tetragonal Ga2IrNiCo2Mn2 (space group P-4m2) by DFT (r2SCAN) => log moment slope with log volume 0.56, hydrostatic bulk modulus 190 GPa
monoclinic YbPb2SbO6 (space group C2/m) by DFT (r2SCAN) => site moments (Yb) 0.93 μB